DFT results

1. Ba₈Al₃ (P1̄): r²SCAN DOS(EF) 0.41 per eV per atom